First-principles data

## HfFe4Al8 (I4/mmm)
r²SCAN results
theoretical band gap: 0.00 eV

## Si3 Sn1 (Fm-3m, no. 225)
PBEsol results
theoretical band gap: 0.00 eV

## Cs3NaCe3Te8 (R-3m)
r2SCAN+rVV10 results
quadrupole coupling size (Na): 0.434 MHz
highest NQR line (Na): 0.217 MHz

## CsBaH3 (cesium barium hydride) (Pm-3m, no. 221)
r²SCAN results
hole mass (harmonic mean over directions): 0.772 m_e

## Ca4 Ge1 I4 (C2/m, no. 12)
r2SCAN+rVV10 shifted to the HSE06 gap results
theoretical onset above band gap: 0.13 eV
onset of direct absorption at 10 per μm: 2.17 eV
direct absorption at 589 nm: 7.9 per μm
efficiency of an ideal solar cell 0.5 μm thick by direct absorption: 27.0 %

## intermetallic Ca3Ag2Al7 (R-3m, no. 166)
r²SCAN results
interband ε2 (3 eV): 13
interband ε2 (5 eV): 4.3

## Ca2B6O11 (P21/c), Be on B's site, site 4e at 0.01 0.25 0.99
r2SCAN with HSE06 band edges results
remark: further charges may be stable
transition level above valence band (0/-1): 2.20 eV
transition level below conduction band (0/-1): 5.32 eV

## Nb2RhTe4 (C2/m)
r²SCAN results
states at Fermi level with spin-orbit coupling: 0.45 per eV per atom

## As1 Cd1 Sb1 Sn1 (Cc, no. 9), temp. 600 K
r2SCAN+rVV10 results
cubic forces at classical thermal displacements percent of harmonic: 27
four phonon percent of heat carrying phonons scattering: 28
tunnelling percent of conductivity: 5

## Ga6 N5 P1 (P31m, no. 157)
PET-MAD-S 1.6+D3(BJ) (machine-learned potential) results
lowest optical phonon at the zone centre (negative if imaginary): 124.6 cm⁻¹
mean lattice thermal conductivity at 300 K: 74.06 W/(m K)
lattice thermal conductivity across the c axis at 300 K: 71.15 W/(m K)
lattice thermal conductivity along the c axis at 300 K: 79.86 W/(m K)
mean lattice thermal conductivity at 300 K with a single isotope of each element: 81.06 W/(m K)

## Bi2Se3 monolayer in contact with Td-WTe2
r2SCAN+rVV10 results
unrelaxed work of separation: 0.268 J/m²
spacing: 3.214 Å
work function of the contact: 4.742 eV
change of vacuum level on adding the sheet: 0.199 eV

## C3 Sb3 Ti4 Zr2 (C2/c, no. 15)
r²SCAN results
electrons per atom (filled shells, Zr 4d): 3.1
electrons per atom (filled shells, Ti 3d): 2.9
band centre from the Fermi level (filled shells, Ti 3d): -2.50 eV
electrons per atom (filled shells, C 2p): 3.4
band centre from the Fermi level (filled shells, C 2p): -3.52 eV
electrons per atom (filled shells, Sb 5s): 1.6

## K3Pm3US8 (potassium promethium uranium sulfide) (R-3m, no. 166)
r2SCAN+rVV10 results
remark: 4f levels left out
energy above hull: 23 meV/atom
density: 4.04 g/cm³
net moment without 4f moments: 0.00 μB per formula unit

## Cs2Fe(SO4)2·2H2O (P-1)
HSE06 results
theoretical least direct gap: 4.36 eV

## Al3 As2 Sb1 (Imm2, no. 44), +4.5% biaxial strain parallel to (010)
PBEsol results
remark: without LO-TO splitting
top optical phonon: 329 cm-1

## perovskite zinc metagermanate (Pnma, no. 62), n-type conduction
HSE06 with spin–orbit coupling results
Seebeck coefficient at 900 K (doping 1e+18 per cm³): -468 μV/K
Seebeck coefficient at 900 K (doping 1e+19 per cm³): -273 μV/K
Seebeck coefficient at 900 K (doping 1e+20 per cm³): -108 μV/K